Calculations on D023 HfAl$_3$ in I4/mmm, tetragonal with r2SCAN+rVV10 yield a largest plasma energy ħω_p along any direction of 5.10 eV and a plasma frequency anisotropy (ω$_p$,max − ω$_p$,min) of 1.42 eV.
Calculations on Ta3 Te2 in I4/mmm, tetragonal with r2SCAN+rVV10 yield a largest plasma energy ħω_p along any direction of 5.08 eV and an average in-plane plasma frequency of 5.08 eV.
Calculations on B1 Cl2 Nb2 in P$\bar{3}$m1, trigonal with r2SCAN+rVV10 yield a largest plasma energy ħω_p along any direction of 4.85 eV and a plasma frequency anisotropy (ω$_p$,max − ω$_p$,min) of 4.27 eV.
With r2SCAN+rVV10, we obtain for AlB2-type BaGa2 in P6/mmm a largest plasma energy ħω_p along any direction of 3.44 eV and a plasma frequency anisotropy (ω$_p$,max − ω$_p$,min) of 1.65 eV.
Calculations on Pd3 Zn4 in Immm, orthorhombic with r2SCAN+rVV10 yield a largest plasma energy ħω_p along any direction of 7.92 eV and a plasma frequency anisotropy (ω$_p$,max − ω$_p$,min) of 2.24 eV.
Calculations on Pt2 Te3 in R$\bar{3}$m, rhombohedral with r2SCAN+rVV10 yield a largest plasma energy ħω_p along any direction of 4.08 eV and an average in-plane plasma frequency of 4.08 eV.
With r2SCAN+rVV10, we obtain for La1 Nb1 O4 Sr1 in I4mm, tetragonal a largest plasma energy ħω_p along any direction of 3.11 eV and a plasma frequency anisotropy (ω$_p$,max − ω$_p$,min) of 2.22 eV.
With r2SCAN+rVV10, we obtain for Nb5 P4 Pd4 in I4/m, tetragonal a largest plasma energy ħω_p along any direction of 2.67 eV and a plasma frequency anisotropy (ω$_p$,max − ω$_p$,min) of 0.08 eV.
With r2SCAN+rVV10, we obtain for Bi2Ni9S8 in P4/mmm a largest plasma energy ħω_p along any direction of 2.34 eV and a plasma frequency anisotropy (ω$_p$,max − ω$_p$,min) of 0.31 eV.
With r2SCAN+rVV10, we obtain for Al2 Cu3 Re1 in P4/nmm, tetragonal a largest plasma energy ħω_p along any direction of 6.25 eV and a plasma frequency anisotropy (ω$_p$,max − ω$_p$,min) of 4.47 eV.
With r2SCAN+rVV10, we obtain for Ga1 I1 Y1 in P$\bar{3}$m1, trigonal a largest plasma energy ħω_p along any direction of 1.44 eV and an intermediate plasma frequency ω$_p$ normalized to the smallest ω$_p$ of 2.0.
With r2SCAN+rVV10, we obtain for Ba2CaCu2AuO7 in Pmmm a largest plasma energy ħω_p along any direction of 3.47 eV and a plasma frequency anisotropy (ω$_p$,max − ω$_p$,min) of 2.32 eV.
With r2SCAN+rVV10, we obtain for In1 Nb6 Te8 in P$\bar{3}$, trigonal a largest plasma energy ħω_p along any direction of 3.40 eV and a plasma frequency anisotropy (ω$_p$,max − ω$_p$,min) of 2.90 eV.
Calculations on Ag1 Nd1 Sb2 in P4/nmm, tetragonal with r2SCAN+rVV10 yield a largest plasma energy ħω_p along any direction of 5.51 eV and a plasma frequency anisotropy (ω$_p$,max − ω$_p$,min) of 3.78 eV.
Calculations on Y2Ga2I in P63/mmc with r2SCAN+rVV10 yield a largest plasma energy ħω_p along any direction of 3.55 eV and an intermediate plasma frequency ω$_p$ normalized to the smallest ω$_p$ of 2.4.
Calculations on H9 La4 in P4/mmm, tetragonal with r2SCAN+rVV10 yield a largest plasma energy ħω_p along any direction of 3.33 eV and a plasma frequency anisotropy (ω$_p$,max − ω$_p$,min) of 2.14 eV.